* Ga2In (Cmmm): r2SCAN unit cell volume (Z = 4) 250.2 Å³, volume per atom 20.85 Å³
* Co2Si (P-62m): PET-OMat-S (machine-learned potential) unit cell volume (9 atoms) 100.9 Å³, volume per atom 11.22 Å³
* wurtzite ZnO: PBE unit cell volume (4 atoms) 49.64 Å³
* Ca4LaO10B3 (Cm): r²SCAN+rVV10 cell volume (36 atoms) 460.1 Å³